Calculated properties

| compound | space group | functional | remark | result |
|---|---|---|---|---|
| AgCuS | Cmcm, no. 63 | r2SCAN with spin–orbit coupling | The undoped crystal's own electrons and holes change the coefficient by 10 μV/K or more up to 10¹⁹ per cm³ at 600 K and up to 10²⁰ at 900 K, and the second set's often at heavier doping and lower temperature too. Those values, of which some even have their sign reversed, hang on the gap, and on giving electrons and holes the same relaxation time. r2SCAN usually makes a gap too narrow. HSE06 gives these bands a gap of 1.04 eV | undoped thermopower S at 600 K with relaxation time inversely proportional to the DOS 136 μV/K |
| Bi₂MgSe₄ | R3̄m, no. 166 | HSE06 with spin–orbit coupling | - | undoped thermopower S at 300 K with relaxation time inversely proportional to the DOS -623 μV/K; undoped thermopower S at 600 K with relaxation time inversely proportional to the DOS -352 μV/K; undoped thermopower S at 900 K with relaxation time inversely proportional to the DOS -248 μV/K |